When SrAg2Y intermetallic in Fm-3m is calculated with r2SCAN meta-GGA, the electrons' mean free path at 300 K is 6.070 nm.
When the lithium barium hafnium sulfide Li2BaHfS4 in I-42m is calculated with r2SCAN meta-GGA, the field gradient Vzz (Li) is 0.191 ×10²¹ V/m², the field gradient's asymmetry (Li) is 0.00, the quadrupole coupling size (Li) is 0.184 MHz, the highest NQR line (Li) is 0.092 MHz, the field gradient Vzz (Ba) is -2.09 ×10²¹ V/m² and the field gradient's asymmetry (Ba) is 0.00.
When Pt2Cu3Ga intermetallic in C2/c is calculated with r2SCAN meta-GGA, the reflectance (450 nm) is 54 %, the reflectance (550 nm) is 59 %, the reflectance (633 nm) is 62 % and the reflectance (650 nm) is 62 %.
We ran r2SCAN+D3(BJ)-ATM on ordered Na0.5Li0.5O in P-6m2 and found that its static dielectric constant is 19.6.
When TaNb5Ru6 in Immm is calculated with r2SCAN meta-GGA, the permittivity at 633 nm (ε1) is 10 and the permittivity at 633 nm (ε2) is 34.
We ran r2SCAN meta-GGA on the cesium titanium oxide Cs2Ti4O9 in C2/m and found that its formation energy is -3.11 eV/atom.
When C9H19BN4O5 in Cc is calculated with r2SCAN+rVV10, the energy above hull is 266 meV/atom, the cohesive energy is 4.40 eV/atom and the density is 1.57 g/cm³.
When ordered Zn0.75Hg0.25Se in Cm is calculated with r2SCAN meta-GGA, the mean distance from Zn to its 4 nearest neighbours is 2.473 Å and the mean distance from Hg to its 4 nearest neighbours is 2.631 Å.
When ordered Ba1.75Sr1.25WN4 in P21 is calculated with r2SCAN with spin–orbit coupling, the valence spin splitting is 0.00 meV and the conduction spin splitting is 0.00 meV.
When a tetragonal YSi2(101)/BaCu2Se2(001) junction is calculated with r2SCAN+rVV10 (remark: this method failed a lab check: work of separation), the work of separation is 1.72 J/m².
We ran r2SCAN+U on Sr2CoTeO6 in P21/c and found that its elastic constant (C11) is 228 GPa, its elastic constant (C12) is 83.3 GPa, its elastic constant (C13) is 124 GPa, its elastic constant (C22) is 227 GPa, its elastic constant (C23) is 94.7 GPa and its elastic constant (C33) is 196 GPa.
When rocksalt NZr (-2.4% biaxial strain in (111), no Poisson relaxation) is calculated with GGA-PBEsol, the lowest optical phonon at the zone centre (negative if imaginary) is 550.8 cm⁻¹.
We ran r2SCAN meta-GGA on MgPtNiIn intermetallic in F-43m (at p = 6 GPa) and found that its volume is 15.0 Å³/atom.
When GaBP2 in P3m1 (+0.8% biaxial strain in the (10-10) plane) is calculated with HSE06 hybrid DFT, the calculated smallest direct gap is 1.795 eV.
We ran r2SCAN meta-GGA on the (Si_{Hf} + Mg_{Hf}) complex in ferroelectric orthorhombic HfO2 (remark: some electrons of Mg_Hf–Si_Hf(-4) may be the host's own; Mg_Hf–Si_Hf(-4) may not be converged) and found that its transition level above valence band (-3/-4) is 4.78 eV.
We ran HSE06 hybrid DFT on Ca on Zr's site next to Cl on O's site in monoclinic ZrO2 in P21/c (remark: the host may rearrange around Ca_Zr–Cl_O(+1); the host may rearrange around Ca_Zr(0)) and found that its binding energy (positive if they attract) (Ca_Zr(0) + Cl_O(+1) → Ca_Zr–Cl_O(+1)) is 0.87 eV.
When Sc2RuBi intermetallic in P4/mmm is calculated with r2SCAN meta-GGA, the absorption of a small sphere in water (400 to 700 nm) is 13 μm²/μm³ and the absorption of a small sphere in water (700 to 1350 nm) is 5.1 μm²/μm³.
When non-crystalline zirconium scandium oxide (Sc/(Zr+Sc) = 0.14) is calculated with r2SCAN with HSE06's shift (remark: a learned potential made the glass), the calculated Tauc gap is 5.076 eV and the refractive index at 633 nm is 2.200.
When Co4Zn3 intermetallic in I4/mmm is calculated with r2SCAN meta-GGA, the electrons per atom (filled shells, Co 3d) is 7.9, the band centre from the Fermi level (filled shells, Co 3d) is -2.61 eV, the electrons per atom (filled shells, Zn 3d) is 10 and the band centre from the Fermi level (filled shells, Zn 3d) is -7.78 eV.
When the YI3(0001)/hexagonal BN(0001) heterointerface is calculated with r2SCAN+rVV10 with HSE06 band edges, the valence offset (film less substrate) is 0.05 eV and the conduction offset (film less substrate) is -2.09 eV.
We ran r2SCAN meta-GGA on the barium copper fluoride BaCuF6 in R-3m and found that its field gradient Vzz (Ba) is -3.12 ×10²¹ V/m², its field gradient's asymmetry (Ba) is 0.00, its quadrupole coupling size (Ba) is 17.8 MHz, its highest NQR line (Ba) is 8.90 MHz, its field gradient Vzz (Cu) is 0.35 ×10²¹ V/m² and its field gradient's asymmetry (Cu) is 0.00.
We ran r2SCAN meta-GGA on Pt6CuGa intermetallic in Fm-3m and found that its nearest neighbours (Pt–Cu) is 2.75 Å, its nearest neighbours (Pt–Ga) is 2.75 Å and its nearest neighbours (Pt–Pt) is 2.75 Å.
We ran r2SCAN meta-GGA on the barium lanthanum silver antimonide BaLaAg2Sb2 in P-3m1 (in the unit cell of BaLaPd2Sb2) and found that its resistivity at 300 K is 112.1 μΩ cm.
We ran r2SCAN+rVV10 on the rubidium bismuth zirconium sulfide Rb3Bi3ZrS8 in R-3m and found that its mean Bader basin volume (Rb) is 27.8 Å³, its mean Bader basin volume (Bi) is 21.9 Å³, its mean Bader basin volume (Zr) is 12.9 Å³ and its mean Bader basin volume (S) is 31.9 Å³.